## In2GaVO6 (R3)
r2SCAN+U results
electron effective mass in the ab plane: 0.31 m_e
electron effective mass me* along the c direction: 0.43 m_e

## orthorhombic SnPd₂La₂ (No. 71)
r²SCAN results
plasma frequency: 2.37 eV
rms Fermi velocity ⟨v_F²⟩^(1/2): 4.25 ×10⁵ m/s
ρλ: 39.7 ×10⁻¹⁶ Ω m²
ħω_p,min: 2.15 eV
maximum Drude plasma frequency: 2.62 eV
ρλ product along the best axis: 35.7 ×10⁻¹⁶ Ω m²

## orthorhombic La₂SiO₄Se (No. 57), Hᵢ center, defect formation energy minimized over growth conditions
r2SCAN with HSE06 band edges results
remark: further charges may be stable
formation energy (EF = Eg/2): 1.89 eV

## SrPdZn (P63/mmc)
r²SCAN results
real part ε1 of the complex permittivity for 633 nm light: -7.1
imaginary part of the dielectric constant at a wavelength of 633 nm: 12

## kesterite Cu2ZnGeS4 (I-4), F on S's site, in the growth that favours it most
r2SCAN with HSE06 band edges results
remark: further charges may be stable
formation energy at the VBM for charge state +1: 0.47 eV
formation energy at the VBM for charge state -1: 2.44 eV

## monoclinic Ni₂Ag₂AsO₆ (No. 12), (13-1) surface plane, outermost layer O, subsurface 2 O
r²SCAN results
outward relaxation of surface O atoms relative to the slab center: -0.12 angstrom

## orthorhombic CdSiAsP (No. 24), In_Cd center, defect formation energy minimized over growth conditions
r2SCAN with HSE06 band edges results
formation energy (EF = Eg/2): 0.37 eV

## monoclinic BiTeO₄F (No. 12)
r²SCAN results
∂Eg/∂p: -37.7 meV/GPa
theoretical derivative of the band gap with respect to ln V: 1.75 eV
theoretical volume deformation potential of the minimum direct band gap: 1.66 eV
bulk modulus B: 46.3 GPa

## Li4Ba2SrAs4 (Immm)
HSE06 results
theoretical minimum direct energy gap: 0.83 eV
theoretical energy gap including spin-orbit interaction: 0.55 eV

## CsNpI6 (R-3m)
r2SCAN+rVV10 results
E_f: -1.10 eV/atom

## Hf7Co2Bi2 (Imm2)
r²SCAN results
average volume of hafnium atoms by Bader partitioning: 17.9 Å³
average volume of cobalt atoms by Bader partitioning: 21.4 Å³
average volume of bismuth atoms by Bader partitioning: 31.2 Å³

## rhombohedral PtO₂ (platinic oxide) (No. 166)
r2SCAN+rVV10 results
exfoliation energy (E_exf): 13.5 meV/Å²
energy per atom required to isolate a layer from the bulk: 38 meV atom⁻¹
exfoliation energy from a more stable stacking: 30.0 meV/Å²

## rhombohedral SbSiTe₃ (No. 148)
r2SCAN+rVV10 results
single-layer electron affinity: 3.79 eV
layer thickness d (between outermost atomic centres): 3.92 angstrom
lattice strain on going from bulk to free-standing monolayer: -0.3 %
interlayer distance in the bulk crystal: 7.21 angstrom
shortest interlayer contact: 4.08 angstrom

## hexagonal Fe₃YSi₂ (No. 194)
r2SCAN + SOC results
spin-only magnetisation: 0.77 T

## monoclinic MnZrF₆·5H₂O (No. 5)
r2SCAN+U+rVV10 results
energy above hull (E_hull): 0.0 meV atom⁻¹
D_calc: 2.74 g/cm3

## monoclinic Ga₂IrLa₈ (No. 12)
r²SCAN results
R(450 nm): 60 %
R(550 nm): 63 %
R(633 nm): 63 %
R(650 nm): 63 %